Simulation summary

Ge$_3$NaP$_3$ (Pmc2$_1$) by r²SCAN, quasi-harmonic to first order, at constant pressure, with the electrons' part, if any => heat capacity at constant pressure at 300 K by r2SCAN 158.2 J/(mol K)
Co6PtNi (C2/m) by PBEsol+DMFT => electronic heat capacity coefficient γ 124.40 mJ/(mol K²)
Eu$_3$MoO$_6$ (R$\bar{3}$) by r²SCAN => energy above hull 0.0 meV/atom, cohesive energy 5.87 eV/atom, states at Fermi level 0.87 per eV per atom, unenhanced Sommerfeld coefficient 20.6 mJ/(mol K²), density 7.13 g/cm³
Al$_6$NbTi (Cmme) by PBEsol+DMFT => electronic heat capacity coefficient γ 6.624 mJ/(mol K²)
Al$_4$FeNi$_3$ (P4/mmm) by r²SCAN => energy above hull 26 meV/atom, cohesive energy 4.68 eV/atom, states at Fermi level 0.41 per eV per atom, unenhanced Sommerfeld coefficient 7.76 mJ/(mol K²), density 5.89 g/cm³
LaNi$_2$SbSn (P4/nmm) by r²SCAN => energy above hull 8 meV/atom, cohesive energy 4.52 eV/atom, states at Fermi level 0.46 per eV per atom, unenhanced Sommerfeld coefficient 5.50 mJ/(mol K²), density 8.21 g/cm³, formation energy with spin-orbit coupling -0.712 eV/atom
ScPt2In (P4/mmm) by r²SCAN => energy above hull 43 meV/atom, cohesive energy 5.43 eV/atom, states at Fermi level 0.41 per eV per atom, unenhanced Sommerfeld coefficient 3.84 mJ/(mol K²), density 12.94 g/cm³, formation energy with spin-orbit coupling -0.943 eV/atom
a-In$_2$O$_3$–SiO$_2$–SnO$_2$–ZnO (50.4 mol% In$_2$O$_3$, 22.6 mol% SiO$_2$, 15 mol% SnO$_2$, 12 mol% ZnO) by r²SCAN+rVV10 (remark: a learned potential made the glass) => vibrational entropy at 300 K 2.50 k_B per atom, zero-point energy 68.3 meV/atom
AsFe$_2$LaN (Cmcm) by PBEsol+DMFT => electronic heat capacity coefficient γ 12.690 mJ/(mol K²)
CuPaPd$_6$ (P4/mmm) by r²SCAN => energy above hull 0.0 meV/atom, cohesive energy 4.91 eV/atom, states at Fermi level 0.27 per eV per atom, unenhanced Sommerfeld coefficient 5.04 mJ/(mol K²), density 12.25 g/cm³, formation energy with spin-orbit coupling -0.563 eV/atom
Al$_3$NbNi$_2$ (P4/mmm) by r²SCAN => energy above hull 42 meV/atom, cohesive energy 5.00 eV/atom, states at Fermi level 0.37 per eV per atom, unenhanced Sommerfeld coefficient 5.28 mJ/(mol K²), density 6.05 g/cm³
Ge$_3$Na$_2$P$_3$ (C2/m) by r²SCAN => isochoric heat capacity (50 K) 52.0 J/(mol K), isochoric heat capacity (100 K) 110.4 J/(mol K), isochoric heat capacity (200 K) 163.2 J/(mol K), isochoric heat capacity (298 K) 181.6 J/(mol K), isochoric heat capacity (600 K) 194.4 J/(mol K), isochoric heat capacity (1000 K) 197.6 J/(mol K)